Calculated properties

Within r2SCAN meta-GGA, Sc2MgSnN in P4/mmm, no. 123 is found to have a cell volume V of 85.85 Å³ and a number of formula units Z of 1.

Within PET-OMat-S (machine-learned potential), Ge5C in Imm2, no. 44 is found to have a cell volume V of 231.1 Å³, a number of formula units Z of 2 and a volume per atom of 19.25 Å³.

rutile NbO2 was studied in MS-PBEl, where its cell volume V equals 71.20 Å³, its number of atoms in the cell equals 6 and its volume per atom equals 11.87 Å³.

Sr2GeAsSb in P-1, no. 2 was studied in DFT (PBEsol) (remark: doubtful: it relaxed to a cell whose proportions differ from the given one's by over 8%), where its cell volume V equals 307.1 Å³ and its number of formula units Z equals 2.

Zr2TiVMo4N3 in P4/mmm, no. 123 was studied in r2SCAN meta-GGA, where its cell volume V equals 144.4 Å³ and its number of formula units Z equals 1.

Within PET-OMat-S (machine-learned potential), luzonite-type InGa3P4 in P-43m is found to have a cell volume V (8 atoms) of 177.7 Å³.

Within MACE-MPA-0 (machine-learned potential), SbGa4As5 in Cm is found to have a cell volume V of 498.9 Å³ and a number of atoms in the cell of 20.

Ti12Fe3Co in C2/m was studied in MACE-MPA-0 (machine-learned potential), where its cell volume V (Z = 2) equals 473.2 Å³ and its volume per atom equals 14.79 Å³.